Computed values

At the r²SCAN+rVV10 level, monoclinic NaNpCl5 (C2/c) shows a magnetisation of 0.17 T.